Calculated properties

[PET-MAD-S 1.6 (machine-learned potential)] SrCaS2 (P4/mmm): energy of mixing from SrS and CaS in the Fm-3m structure = 29.82 meV/atom